Simulation summary

formula, space group, method, K0 [GPa]
Ba3In2Sn4, C2/m, r2SCAN, 35